## zinc-blende AlN
DFT-PBEsol results
cell volume V: 83.89 Å³
number of formula units Z: 4

## Na2ClBr (R-3m)
DFT (LDA) results
cell volume V (hexagonal axes): 267.3 Å³
number of formula units Z: 3
volume per atom: 22.28 Å³

## InGa2P3 (C222_1)
MACE-MPA-0 (machine-learned potential) results
cell volume V (Z = 4): 546.9 Å³

## CsTaO3 (Pm-3m)
DFT (LDA) results
cell volume V (Z = 1): 67.46 Å³

## KTiPSe5 (C2/m)
DFT-r2SCAN results
cell volume V (Z = 4): 924.8 Å³

## MgNi2Pd2Ag4 (Immm)
DFT-PBEsol results
cell volume V (Z = 2): 265.2 Å³

## Cd3Hg2S4Te (R3m)
DFT-r2SCAN results
cell volume V (hexagonal axes): 821.8 Å³
number of formula units Z: 3
volume per atom: 27.39 Å³

## Hg3ZnSe2Te2 (Amm2)
DFT-HSE06 results
cell volume V (16 atoms): 489.5 Å³